r2SCAN meta-GGA predicts that W3Cu2 (space group I4/mmm) has a unit-cell volume of 142.9 Å³ and a number of formula units Z of 2.